Computed values

formula & space group & system & method & result \\
\hline
Ca4HoO(BO3)3 & Cm & at 300 K & r2SCAN & percentage ratio of third-order to harmonic forces under classical thermal sampling 14 \\
Al4CoB2O10 & P21/c & at T = 300 K & r2SCAN+U & percentage ratio of third-order to harmonic forces under classical thermal sampling 11; percent 4-phonon contribution to τ⁻¹ of heat-carrying phonons 3; coherences' conductivity κ_C as a percentage of total lattice thermal conductivity 6 \\
VInCa2O6 & P21/c & at T = 300 K & r2SCAN & percentage ratio of third-order to harmonic forces under classical thermal sampling 16; percent 4-phonon contribution to τ⁻¹ of heat-carrying phonons 10; coherences' conductivity κ_C as a percentage of total lattice thermal conductivity 25 \\
sodium lutetium sulfide & R-3m & at T = 300 K & r2SCAN & percentage ratio of third-order to harmonic forces under classical thermal sampling 19; percent 4-phonon contribution to τ⁻¹ of heat-carrying phonons 9; coherences' conductivity κ_C as a percentage of total lattice thermal conductivity 2 \\
Al2Fe & Fddd & at T = 600 K & r2SCAN & percentage ratio of third-order to harmonic forces under classical thermal sampling 18; percent 4-phonon contribution to τ⁻¹ of heat-carrying phonons 10; coherences' conductivity κ_C as a percentage of total lattice thermal conductivity 6 \\
MgCa5Te6 & C2/m & at T = 300 K & r2SCAN+rVV10 & percentage ratio of third-order to harmonic forces under classical thermal sampling 21; percent 4-phonon contribution to τ⁻¹ of heat-carrying phonons 14 \\
GdCrTeO6 & P-31c & at 300 K & r2SCAN+U & percentage ratio of third-order to harmonic forces under classical thermal sampling 13; percent 4-phonon contribution to τ⁻¹ of heat-carrying phonons 4; coherences' conductivity κ_C as a percentage of total lattice thermal conductivity 3 \\
barium metatantalate & Pbam & at T = 300 K & r2SCAN & percentage ratio of third-order to harmonic forces under classical thermal sampling 14; percent 4-phonon contribution to τ⁻¹ of heat-carrying phonons 7; coherences' conductivity κ_C as a percentage of total lattice thermal conductivity 11 \\
FeMgP4O12 & C2/c & at T = 300 K & r2SCAN+U & percentage ratio of third-order to harmonic forces under classical thermal sampling 13 \\
AlBiO3 & R-3 & at T = 300 K & r2SCAN+rVV10 & percentage ratio of third-order to harmonic forces under classical thermal sampling 14; percent 4-phonon contribution to τ⁻¹ of heat-carrying phonons 2; coherences' conductivity κ_C as a percentage of total lattice thermal conductivity 2 \\
germanium diphosphide & Pbam & at T = 300 K & r2SCAN+rVV10 & percentage ratio of third-order to harmonic forces under classical thermal sampling 14; percent 4-phonon contribution to τ⁻¹ of heat-carrying phonons 6; coherences' conductivity κ_C as a percentage of total lattice thermal conductivity 0.00 \\
K3BAs2 & C2/c & at 300 K & r2SCAN+rVV10 & percentage ratio of third-order to harmonic forces under classical thermal sampling 23; percent 4-phonon contribution to τ⁻¹ of heat-carrying phonons 19; coherences' conductivity κ_C as a percentage of total lattice thermal conductivity 21 \\
Bi2Pd2ZrMg & I-42d & at T = 300 K & r2SCAN & percentage ratio of third-order to harmonic forces under classical thermal sampling 17; percent 4-phonon contribution to τ⁻¹ of heat-carrying phonons 6; coherences' conductivity κ_C as a percentage of total lattice thermal conductivity 2 \\
monoclinic tantalum trisulfide & P21/m & at T = 600 K & r2SCAN+rVV10 & percentage ratio of third-order to harmonic forces under classical thermal sampling 20; percent 4-phonon contribution to τ⁻¹ of heat-carrying phonons 9; coherences' conductivity κ_C as a percentage of total lattice thermal conductivity 7 \\
NbS4 & C2/c & at 600 K & r2SCAN+rVV10 & percentage ratio of third-order to harmonic forces under classical thermal sampling 22; percent 4-phonon contribution to τ⁻¹ of heat-carrying phonons 20; coherences' conductivity κ_C as a percentage of total lattice thermal conductivity 8 \\